Within r²SCAN, Cu2ZnSnS4 (Pmn21) is found to have a splitting of the top two valence bands of 0.04 eV.
CsCuPSe3 (P2_1/c) was studied in r2SCAN+rVV10, where its splitting of the top two valence bands equals 0.04 eV.
Within r2SCAN+rVV10, Cs3GeTe3 (C2/c) is found to have a splitting of the top two valence bands of 0.00 eV.
Mg3(BO3)2 (R-3c) was studied in r²SCAN, where its splitting of the top two valence bands equals 0.23 eV.
Within r2SCAN+rVV10, MgAl2H8 (P-3m1) is found to have a splitting of the top two valence bands of 0.00 eV.
Within r2SCAN+rVV10, RbSrPS4 (P2_1/m) is found to have a splitting of the top two valence bands of 0.12 eV.
Cs2MgH4 (I4/mmm) was studied in r²SCAN, where its splitting of the top two valence bands equals 0.23 eV.
C4O8N8Cl4 (P2_1/c) was studied in r2SCAN+rVV10, where its splitting of the top two valence bands equals 0.00 eV.
Within r2SCAN+rVV10, Rb3TlCe2Se6 (C2/m) is found to have a splitting of the top two valence bands of 0.65 eV.
Within r2SCAN+rVV10, C5H8NO3PS (P2_1/c) is found to have a splitting of the top two valence bands of 0.00 eV.
Within r²SCAN, LaCu3Se3 (R-3) is found to have a splitting of the top two valence bands of 0.00 eV.
C3H9Cl2N5 (P-1) was studied in r2SCAN+rVV10, where its splitting of the top two valence bands equals 0.04 eV.
Within r2SCAN+rVV10, C14H20N2NaO2P (Cc) is found to have a splitting of the top two valence bands of 0.00 eV.
Within r²SCAN, half-Heusler HfPtSn is found to have a splitting of the top two valence bands of 0.00 eV.
Within r2SCAN+rVV10, C26H10F2N4Se2 (P-1) is found to have a splitting of the top two valence bands of 0.42 eV.
Within r2SCAN+rVV10, Pb3As2Te2S4 (R-3m) is found to have a splitting of the top two valence bands of 0.43 eV.
Within r²SCAN, BaBiSbO6 (P-31c) is found to have a splitting of the top two valence bands of 0.00 eV.
CuBC4N4 (P-43m) was studied in r²SCAN, where its splitting of the top two valence bands equals 0.00 eV.
Na3SmTm2O6 (C2/m) was studied in r²SCAN, where its splitting of the top two valence bands equals 0.00 eV.
Within r2SCAN+rVV10, C13H15NO5 (P-1) is found to have a splitting of the top two valence bands of 0.09 eV.
Within r2SCAN+rVV10, C7H6N4O4 (P-1) is found to have a splitting of the top two valence bands of 0.02 eV.
Within r2SCAN+rVV10, C20H20S2 (P-1) is found to have a splitting of the top two valence bands of 0.45 eV.
Tl3AsSe3 (R3m) was studied in r2SCAN+rVV10, where its splitting of the top two valence bands equals 0.00 eV.
CsMoHP2O9 (P2_1/c) was studied in r²SCAN, where its splitting of the top two valence bands equals 0.00 eV.
C19H17NS (P-1) was studied in r2SCAN+rVV10, where its splitting of the top two valence bands equals 0.00 eV.
Within r2SCAN+rVV10, C20H10N4O2 (P-1) is found to have a splitting of the top two valence bands of 1.53 eV.
Lu2CdS4 (Fd-3m) was studied in r²SCAN, where its splitting of the top two valence bands equals 0.00 eV.
Within r2SCAN+rVV10, Sr6Sb3As (P2_1/c) is found to have a splitting of the top two valence bands of 0.00 eV.
maricite-type AgMgVO4 was studied in r²SCAN, where its splitting of the top two valence bands equals 0.00 eV.
InAsS3 (Pnma) was studied in r2SCAN+rVV10, where its splitting of the top two valence bands equals 0.00 eV.
Within r2SCAN+rVV10, C10H6I2 (Cc) is found to have a splitting of the top two valence bands of 0.09 eV.
ZnSnAsP (I2_12_12_1) was studied in r²SCAN, where its splitting of the top two valence bands equals 0.00 eV.